DFT results

formula & symmetry & method & result \\
\hline
α-CaB$_4$O$_7$ & - & PET-MAD (a learned potential that was trained on r²SCAN), at its own relaxed structure and not DFT's & unit cell volume (96 atoms) 951.4 Å³ \\
LaAuCuPt & Cmc21 & PBEsol & unit cell volume (16 atoms) 312.3 Å³ \\